Calculated properties

With r²SCAN, we obtain for a defect pair of magnesium replacing gallium and phosphorus replacing nitrogen in wurtzite gallium nitride (remark: Mg_Ga–P_N can rearrange into a lower defect) an E_bind for Mg_Ga⁻ + P_N⁺ → (Mg_Ga–P_N)⁰ (positive if bound) of 0.45 eV and an E_bind for Mg_Ga⁻ + P_N⁰ → (Mg_Ga–P_N)⁻ (positive if bound) of -0.29 eV. With r²SCAN, we obtain for a defect pair of zirconium replacing hafnium and a missing hafnium atom in orthorhombic hafnium oxide (HfO2) in Pca2_1 (remark: Zr_Hf–v_Hf(-4) may not be converged; Zr_Hf–v_Hf can rearrange into a lower defect; v_Hf(-4) may not be converged; v_Hf can rearrange into a lower defect) an E_bind for Zr_Hf⁰ + v_Hf⁴⁻ → (Zr_Hf–v_Hf)⁴⁻ (positive if bound) of 0.11 eV. With HSE, we obtain for a defect pair of gallium replacing silicon and gallium replacing silicon in 4H-silicon carbide in P6_3mc an E_bind for Ga_Si⁰ + Ga_Si⁰ → (Ga_Si–Ga_Si)⁰ (positive if bound) of 0.22 eV, an E_bind for Ga_Si⁻ + Ga_Si⁰ → (Ga_Si–Ga_Si)⁻ (positive if bound) of 0.18 eV and an E_bind for Ga_Si⁻ + Ga_Si⁻ → (Ga_Si–Ga_Si)²⁻ (positive if bound) of -0.56 eV. With HSE, we obtain for a defect pair of nitrogen replacing oxygen and silicon replacing zirconium in baddeleyite (zirconia) (remark: the host may rearrange around N_O–Si_Zr(+7); N_O–Si_Zr(+7) may not be converged) an E_bind for Fermi level at the host's own trapped hole's level (positive if bound) of 2.07 eV.